| crystal | space group | method | result |
|---|---|---|---|
| NaLiB2O4 | I-4 | PET-OMat-S (machine-learned potential) | cell volume 389.9 Å³; number of atoms in the cell 48; volume per atom 8.124 Å³ |
| MnInO(AsO4) | P21/c | r2SCAN+U+rVV10 | cell volume 808.3 Å³; number of formula units Z 8 |
| GdSnO | P4/nmm | DFT-r2SCAN | volume of the unit cell 125.3 Å³; number of atoms in the cell 6; volume per atom 20.89 Å³ |
| TiZnIn$_2$ | P4/mmm | WC | unit cell volume 73.07 Å³; number of formula units Z 1 |